DFT results

crystal	symmetry	method	volume [Å³ per atom]
PbInCl3	R3c	DFT (r2SCAN)	31.7